According to PBEsol, Fe6CoNi3 [Amm2] has an average distance from Ni to its 8 nearest neighbors of 2.465 Å.